Computed values

With DFT (r2SCAN), we obtain for TiNbP in Pnma a free-carrier plasma frequency of 3.18 eV, an RMS Fermi velocity of 3.62 ×10⁵ m/s, an electrical resistivity times electron MFP of 18.7 ×10⁻¹⁶ Ω m², a ħω_p,min of 2.86 eV, a maximum plasma frequency of 3.35 eV and a product of bulk resistivity and mean free path (ρ0λ) along the optimal axis of 17.2 ×10⁻¹⁶ Ω m².